DFT results

K6SnBr8 (#148)
functional: r²SCAN+rVV10
K RMS displacement per axis at 0 K: 0.068 angstrom
Sn RMS displacement per axis at 0 K: 0.046 angstrom
Br RMS displacement per axis at 0 K: 0.057 angstrom

ZnMnTeO6 (P-31c)
functional: r²SCAN+U
Zn RMS displacement per axis at 0 K: 0.045 angstrom
Mn RMS displacement per axis at 0 K: 0.035 angstrom
Te RMS displacement per axis at 0 K: 0.028 angstrom
O RMS displacement per axis at 0 K: 0.052 angstrom

CdGeAsP (#9)
functional: DFT-r2SCAN
Cd RMS displacement per axis at 0 K: 0.045 angstrom
Ge RMS displacement per axis at 0 K: 0.041 angstrom
As RMS displacement per axis at 0 K: 0.042 angstrom
P RMS displacement per axis at 0 K: 0.049 angstrom

pyrochlore Y2Hf2O7 (Fd-3m)
functional: DFT-r2SCAN
Y RMS displacement per axis at 0 K: 0.042 angstrom
Hf RMS displacement per axis at 0 K: 0.028 angstrom
O RMS displacement per axis at 0 K: 0.057 angstrom

EuCuSeF (#129)
functional: DFT-r2SCAN
Eu RMS displacement per axis at 0 K: 0.037 angstrom
Cu RMS displacement per axis at 0 K: 0.060 angstrom
Se RMS displacement per axis at 0 K: 0.044 angstrom
F RMS displacement per axis at 0 K: 0.062 angstrom

Zn3BeS4 (P-43m)
functional: DFT-r2SCAN
Zn RMS displacement per axis at 0 K: 0.046 angstrom
Be RMS displacement per axis at 0 K: 0.069 angstrom
S RMS displacement per axis at 0 K: 0.048 angstrom

Rb2CuTaS4 (#70)
functional: r²SCAN+rVV10
Rb RMS displacement per axis at 0 K: 0.056 angstrom
Cu RMS displacement per axis at 0 K: 0.053 angstrom
Ta RMS displacement per axis at 0 K: 0.035 angstrom
S RMS displacement per axis at 0 K: 0.059 angstrom

Ba2ErCu3O6 (#123)
functional: DFT-r2SCAN
Ba RMS displacement per axis at 0 K: 0.037 angstrom
Er RMS displacement per axis at 0 K: 0.031 angstrom
Cu RMS displacement per axis at 0 K: 0.042 angstrom
O RMS displacement per axis at 0 K: 0.060 angstrom

RbNa3Li12Si4O16 (I4/m)
functional: DFT-r2SCAN
Rb RMS displacement per axis at 0 K: 0.047 angstrom
Na RMS displacement per axis at 0 K: 0.069 angstrom
Li RMS displacement per axis at 0 K: 0.080 angstrom
Si RMS displacement per axis at 0 K: 0.042 angstrom
O RMS displacement per axis at 0 K: 0.058 angstrom

Bi2Ge3Te6 (R3m)
functional: r²SCAN+rVV10
Bi RMS displacement per axis at 0 K: 0.038 angstrom
Ge RMS displacement per axis at 0 K: 0.050 angstrom
Te RMS displacement per axis at 0 K: 0.042 angstrom

magnesium silicofluoride (MgSiF6) (#148)
functional: DFT-r2SCAN
Mg RMS displacement per axis at 0 K: 0.050 angstrom
Si RMS displacement per axis at 0 K: 0.041 angstrom
F RMS displacement per axis at 0 K: 0.060 angstrom

Mg3IrO6 (#148)
functional: DFT-r2SCAN
Mg RMS displacement per axis at 0 K: 0.051 angstrom
Ir RMS displacement per axis at 0 K: 0.026 angstrom
O RMS displacement per axis at 0 K: 0.054 angstrom

GaRhF6 (#148)
functional: DFT-r2SCAN
Ga RMS displacement per axis at 0 K: 0.036 angstrom
Rh RMS displacement per axis at 0 K: 0.031 angstrom
F RMS displacement per axis at 0 K: 0.058 angstrom

alpha-NaFeO2-type KBiSe2
functional: r²SCAN+rVV10
K RMS displacement per axis at 0 K: 0.063 angstrom
Bi RMS displacement per axis at 0 K: 0.038 angstrom
Se RMS displacement per axis at 0 K: 0.046 angstrom

rock salt yttrium monoarsenide
functional: DFT-r2SCAN
Y RMS displacement per axis at 0 K: 0.038 angstrom
As RMS displacement per axis at 0 K: 0.039 angstrom

chalcopyrite silver gallium ditelluride
functional: r²SCAN+rVV10
Ag RMS displacement per axis at 0 K: 0.053 angstrom
Ga RMS displacement per axis at 0 K: 0.047 angstrom
Te RMS displacement per axis at 0 K: 0.042 angstrom